Computed values

EuO2H2I (P2_1/m) by r²SCAN+rVV10 -> cell volume V (Z = 2) 177.8 Å³
alpha-copper indium diselenide by r²SCAN+SOC -> volume of the unit cell (Z = 4) 393.0 Å³
Cu2MgSiS4 (Pmn21) by r²SCAN-L -> unit cell volume 298.4 Å³, number of atoms in the cell 16, volume per atom 18.65 Å³
Mo2CrS2Se4 (P3m1) by rVV10 (remark: not the ground state; doubtful) -> volume of the unit cell (Z = 1) 182.4 Å³